Ca-Y-Ni-Sn compound CaYNi<sub>4</sub>Sn<sub>2</sub> [P-6m2] by r2SCAN => product of resistivity and electron mean free path along the least favourable axis 16.5 ×10⁻¹⁶ Ω m²
Fe-Co compound Fe<sub>2</sub>Co [Cmmm] by r2SCAN => Fe 3d electron count per atom (filled states) 6.7, E<sub>F</sub>-referenced center of mass of the occupied Fe 3d partial DOS -2.72 eV, Co 3d electron count per atom (filled states) 7.7, E<sub>F</sub>-referenced center of mass of the occupied Co 3d partial DOS -2.91 eV
ThO2 [Fm-3m], at 600 K by r2SCAN => median heat-carrier MFP 8.5 nm, median heat-carrier speed 3.2 km/s, median phonon scattering time for heat-carrying modes 3.3 ps
Fe-Ni-Zn compound Fe<sub>2</sub>NiZn [P4mm] by r2SCAN => formation enthalpy -0.06 eV/atom
O9 S2 U1 [P-1] by r2SCAN => average electron effective mass 38.00 m0
Sr3Cr2MoO9 [P-3m1] by r2SCAN+U => shear modulus of elasticity 109 GPa, E-modulus 270 GPa, Poisson's ratio 0.24, crystal density 5.66 g/cm3, incompressibility K 170 GPa, universal elastic anisotropy index 0.01
Y-Sc-Ga compound YScGa<sub>3</sub> [Cmcm] by r2SCAN => formation enthalpy -0.73 eV/atom
Fr<sub>2</sub>AsCl<sub>5</sub> [I4mm] by r2SCAN+rVV10 shifted to the HSE06 gap => optical absorption edge at 1 μm⁻¹ (direct transitions only) 4.32 eV, theoretical E<sub>onset</sub> − E<sub>g</sub> 0.24 eV, optical absorption edge at 10 μm⁻¹ (direct transitions only) 4.36 eV, direct optical absorption coefficient α at λ = 589 nm 0.00 per μm, maximum theoretical PV efficiency for a 0.5-micrometer-thick absorber (direct absorption only) 0.0 %
InAlN<sub>2</sub> (indium aluminum nitride) [I-42d] by r2SCAN => maximum longitudinal piezoelectric coefficient e<sub>33</sub>* 0.70 C m⁻², maximum longitudinal piezoelectric coefficient d<sub>33</sub>* 2.7 pC/N, maximum shear piezoelectric coefficient d 5.0 pC/N, absolute value of the hydrostatic piezoelectric charge coefficient 0.0 pC/N, maximum longitudinal piezoelectric voltage coefficient g<sub>33</sub>* 28.9 mV m/N, largest squared electromechanical coupling coefficient for thickness vibration 1.5 %
YCrFe11 [Imm2] by r2SCAN with spin–orbit coupling => magnetic anisotropy constant K 0.33 MJ/m³, MCA energy 0.030 meV per magnetic atom, anisotropy field 0.50 T, magnetic hardness parameter 0.39, theoretical maximum energy product 458 kJ/m³, spin part of the magnetisation 1.65 T
BaCuScTe2S [Cmcm] by r2SCAN+rVV10 => barium electric field gradient (V<sub>zz</sub>) 3.99 ×10²¹ V/m², EFG asymmetry parameter η at the Ba site 0.21, magnitude of the Ba quadrupole coupling constant 22.8 MHz, highest ν<sub>NQR</sub>(Ba) 11.5 MHz, copper electric field gradient (V<sub>zz</sub>) -1.57 ×10²¹ V/m², EFG asymmetry parameter η at the Cu site 0.31
CdZrWO6 [P42nm] by r2SCAN => first-neighbor distance r(W–O) 1.91 Å, first-neighbor distance r(Zr–O) 2.08 Å, first-neighbor distance r(Cd–O) 2.22 Å
MgSnTeO<sub>6</sub> [P-31c], at 600 K by r2SCAN => percentage ratio of third-order to harmonic forces under classical thermal sampling 18, percent 4-phonon contribution to τ⁻¹ of heat-carrying phonons 9, 100 × κ<sub>C</sub>/(κ<sub>P</sub> + κ<sub>C</sub>) 11
Cr<sub>3</sub>Ti<sub>3</sub>Nb<sub>2</sub>O<sub>16</sub> (chromium titanium niobium oxide) [P1] by r2SCAN+U => C<sub>24</sub> 3.6 GPa, C<sub>25</sub> -5.3 GPa, C<sub>26</sub> -12.1 GPa, C<sub>34</sub> 5.7 GPa, C<sub>35</sub> 0.0 GPa, C<sub>36</sub> -2.0 GPa
Ca<sub>3</sub>Ni<sub>6</sub>PtC<sub>2</sub> (calcium nickel platinum carbide) [R-3m] by r2SCAN => compression modulus 128 GPa
NbWO4 [Cmmm] by r2SCAN+U => Pugh's ductility index (B/G) 3.13, longitudinal speed of sound 6.46 km/s, transverse speed of sound 3.06 km/s, average sound speed v<sub>avg</sub> 3.44 km/s, Debye temp. 448 K, lower limit of lattice thermal conductivity 1.3 W/(m·K)